| Formula | Symmetry | Functional | Result |
|---|---|---|---|
| C₁₂H₁₁N₃O₃ | #2 | r²SCAN+rVV10 | unit cell volume 524.9 Å³; number of formula units Z 2 |
| CdZnTe2 | Fdd2 | HSE06 | unit cell volume 1023 Å³; number of formula units Z 8 |
| Li1 Mg2 Pd1 | #225 | PET-OMAD-S (machine-learned potential) | unit cell volume (16 atoms) 263.2 Å³; volume per atom 16.45 Å³ |
| Ag1 Al3 Co2 | #156 | SevenNet-0 (machine-learned potential) | unit cell volume (Z = 1) 88.44 Å³; volume per atom 14.74 Å³ |
| Ag1 Sn2 | #166 | LDA | unit cell volume (hexagonal axes, Z = 3) 217.0 Å³ |
| Cu2 Na2 Se1 Te1 | #187 | HSE06 | unit cell volume 134.7 Å³; number of formula units Z 1 |
| TaNb2Ge6 | C222 | PBE | unit cell volume 295.1 Å³; number of formula units Z 2 |
| magnesium acetylide | #136 | rev-vdW-DF2 | unit cell volume (6 atoms) 76.56 Å³ |
| Al1 C2 Nb4 Sn1 | #187 | r²SCAN+SOC | unit cell volume (8 atoms) 121.7 Å³; volume per atom 15.22 Å³ |
| Ca3 F2 Si1 | #63 | PBE0 | unit cell volume (24 atoms) 516.2 Å³; volume per atom 21.51 Å³ |
| Sc6Ru8Ir8Si7 | Fm-3m | r²SCAN | unit cell volume 1757 Å³; number of atoms in the cell 116 |
| magnesium metasilicate | #11 | HSE06+D3 | unit cell volume 112.3 Å³; number of formula units Z 2 |